## Ti$_{6}$MoBi$_{2}$ (space group P-62m, #189)
r²SCAN results
remark: With all its spins parallel, the crystal lies 4.0 meV per spin above this order in r2SCAN, which is far less than in the model. So its spins don't follow the model, and none of these values can be relied on
Curie Weiss temperature: -76 K

## MnTiTeO6 (space group P-31c)
r2SCAN+U results
Curie Weiss temperature: -15 K